Computed values

| Compound | Symmetry | Method | Result |
|---|---|---|---|
| SrCu$_{3}$Se$_{3}$ | No. 148 | r2SCAN | elastic constant C$_{11}$ 94.4 GPa; elastic constant C$_{12}$ 42.1 GPa; elastic constant C$_{13}$ 31.8 GPa; elastic constant C$_{33}$ 86.4 GPa; elastic constant C$_{44}$ 16.0 GPa; elastic constant C$_{14}$ 0.6 GPa |
| Sr$_{3}$Mn$_{4}$Ge$_{4}$ | No. 217 | r2SCAN | elastic constant C$_{11}$ 117 GPa; elastic constant C$_{12}$ 19.7 GPa; elastic constant C$_{44}$ 28.1 GPa |
| Sc$_{8}$Ru$_{2}$In | No. 44 | r2SCAN | elastic constant C$_{44}$ 14.3 GPa; elastic constant C$_{55}$ 32.7 GPa; elastic constant C$_{66}$ 38.9 GPa |
| Cu$_{2}$ZnGeSe$_{2}$S$_{2}$ | No. 31 | r2SCAN | elastic constant C$_{11}$ 125 GPa; elastic constant C$_{12}$ 53.7 GPa; elastic constant C$_{13}$ 40.2 GPa; elastic constant C$_{22}$ 117 GPa; elastic constant C$_{23}$ 41.5 GPa; elastic constant C$_{33}$ 151 GPa |
| Ba5Ga4Se10 | Fmm2 | r2SCAN+rVV10 and r2SCAN | elastic constant C$_{44}$ 28.2 GPa; elastic constant C$_{55}$ 19.1 GPa; elastic constant C$_{66}$ 30.0 GPa |
| AsTe | Fm-3m | r2SCAN+rVV10 | elastic constant C$_{11}$ 146 GPa; elastic constant C$_{12}$ 33.2 GPa; elastic constant C$_{44}$ 11.2 GPa |
| Cr$_{2}$SiO$_{4}$ | No. 70 | r2SCAN+U | elastic constant C$_{44}$ 34.0 GPa; elastic constant C$_{55}$ 95.1 GPa; elastic constant C$_{66}$ 60.0 GPa |
| Au$_{5}$In | No. 12 | r2SCAN | elastic constant C$_{44}$ 25.2 GPa; elastic constant C$_{55}$ 13.4 GPa; elastic constant C$_{66}$ 25.6 GPa; elastic constant C$_{15}$ 1.5 GPa; elastic constant C$_{25}$ -0.6 GPa; elastic constant C$_{35}$ -1.0 GPa |
| Pd$_{2}$TeSe$_{6}$ | No. 162 | r2SCAN+rVV10 | elastic constant C$_{11}$ 127 GPa; elastic constant C$_{12}$ 48.8 GPa; elastic constant C$_{13}$ 53.1 GPa; elastic constant C$_{33}$ 59.8 GPa; elastic constant C$_{44}$ 30.4 GPa; elastic constant C$_{15}$ 17.1 GPa |
| Sr$_{3}$In$_{3}$Ga$_{2}$ | No. 63 | r2SCAN | elastic constant C$_{11}$ 71.9 GPa; elastic constant C$_{12}$ 24.1 GPa; elastic constant C$_{13}$ 28.3 GPa; elastic constant C$_{22}$ 74.0 GPa; elastic constant C$_{23}$ 15.1 GPa; elastic constant C$_{33}$ 74.2 GPa |
| Ba$_{4}$As$_{2}$O | No. 11 | r2SCAN+rVV10 | elastic constant C$_{44}$ 16.7 GPa; elastic constant C$_{55}$ 21.9 GPa; elastic constant C$_{66}$ 8.0 GPa; elastic constant C$_{15}$ -17.6 GPa; elastic constant C$_{25}$ 0.0 GPa; elastic constant C$_{35}$ 2.6 GPa |
| BaMg$_{3}$Si$_{2}$ | No. 12 | r2SCAN | elastic constant C$_{44}$ 44.6 GPa; elastic constant C$_{55}$ 30.9 GPa; elastic constant C$_{66}$ 33.7 GPa; elastic constant C$_{15}$ -0.9 GPa; elastic constant C$_{25}$ -5.4 GPa; elastic constant C$_{35}$ -1.9 GPa |
| ScFe$_{3}$ | No. 166 | r2SCAN | elastic constant C$_{11}$ 203 GPa; elastic constant C$_{12}$ 70.1 GPa; elastic constant C$_{13}$ 77.8 GPa; elastic constant C$_{33}$ 242 GPa; elastic constant C$_{44}$ 59.9 GPa; elastic constant C$_{14}$ 7.5 GPa |
| BaAg$_{2}$SiTe$_{3}$Se | No. 1 | r2SCAN+rVV10 | elastic constant C$_{24}$ -5.5 GPa; elastic constant C$_{25}$ 4.6 GPa; elastic constant C$_{26}$ -7.5 GPa; elastic constant C$_{34}$ -5.6 GPa; elastic constant C$_{35}$ 9.5 GPa; elastic constant C$_{36}$ -1.5 GPa |
| Ta$_{2}$C | No. 62 | r2SCAN | elastic constant C$_{44}$ 119 GPa; elastic constant C$_{55}$ 180 GPa; elastic constant C$_{66}$ 149 GPa |
| MgAuIn | F-43m | r2SCAN | elastic constant C$_{11}$ 103 GPa; elastic constant C$_{12}$ 59.4 GPa; elastic constant C$_{44}$ 24.5 GPa |
| Pd$_{5}$Au$_{4}$Al$_{4}$ | No. 87 | r2SCAN | elastic constant C$_{16}$ -2.6 GPa |
| Ti$_{3}$As | No. 82 | r2SCAN | elastic constant C$_{16}$ 2.1 GPa |
| C14H16N8O4Pt | P-1 | r2SCAN+rVV10 | elastic constant C$_{24}$ -1.4 GPa; elastic constant C$_{25}$ -1.7 GPa; elastic constant C$_{26}$ 3.4 GPa; elastic constant C$_{34}$ 3.3 GPa; elastic constant C$_{35}$ 2.5 GPa; elastic constant C$_{36}$ -0.8 GPa |
| La$_{4}$Pd$_{12}$Si | No. 229 | r2SCAN | elastic constant C$_{11}$ 170 GPa; elastic constant C$_{12}$ 101 GPa; elastic constant C$_{44}$ 21.4 GPa |
| Ag$_{2}$SnTe$_{2}$ | No. 6 | r2SCAN+rVV10 | elastic constant C$_{44}$ 10.6 GPa; elastic constant C$_{55}$ 16.0 GPa; elastic constant C$_{66}$ 3.5 GPa; elastic constant C$_{15}$ -2.2 GPa; elastic constant C$_{25}$ -3.1 GPa; elastic constant C$_{35}$ -3.5 GPa |
| Nb$_{6}$PtSb | No. 200 | r2SCAN | elastic constant C$_{11}$ 315 GPa; elastic constant C$_{12}$ 119 GPa |
| Cu2BeGeTe4 | I-4 | r2SCAN+rVV10 and r2SCAN | elastic constant C$_{16}$ 0.1 GPa |
| TiTaNi$_{6}$ | No. 187 | r2SCAN | elastic constant C$_{11}$ 390 GPa; elastic constant C$_{12}$ 162 GPa; elastic constant C$_{13}$ 137 GPa; elastic constant C$_{33}$ 415 GPa; elastic constant C$_{44}$ 71.1 GPa |